First-principles data

compound  symmetry  theory  result
Ba2ScInO5  Ima2, orthorhombic  LDA  net magnetic moment 0.00 μB per formula unit
Co7Ni  Fm-3m, cubic  r2SCAN  net moment per formula unit 13.44 μB
FeCoB2  Pmn21, orthorhombic  PBEsol  net magnetic moment per formula unit 1.12 μB
Al2RuO5  C2/c  r2SCAN+U  net moment 0.00 μB/formula unit
Cs2LuF5  Amm2, orthorhombic  PBE0  total magnetic moment 0.00 μB/formula unit
AuTe2I  Pmma  r2SCAN  total spin moment per formula unit 0.00 μB
CrAg8  I4/mmm, tetragonal  PBEsol+SOC  magnetic moment 4.39 μB per formula unit
MgPNS2  I41/a, tetragonal  r2SCAN+rVV10  total magnetic moment per formula unit 0.00 μB